Calculations on GaInO3 (P63/mmc) with DFT (PBE) yield a conventional cell volume (10 atoms) of 120.1 Å³.
With PET-MAD-S 1.6 (machine-learned potential), we obtain for Pd3In3Sn2 (R3m) a conventional cell volume (hexagonal axes, 24 atoms) of 518.3 Å³.
With r2SCAN meta-GGA, we obtain for K2CaHfSe4 (P2/m) a conventional cell volume of 222.2 Å³ and a number of formula units Z of 1.
With SevenNet-l3i5 (machine-learned potential), we obtain for ScZn2Te3H (P-6m2) a conventional cell volume (Z = 1) of 148.5 Å³ and a volume per atom of 21.22 Å³.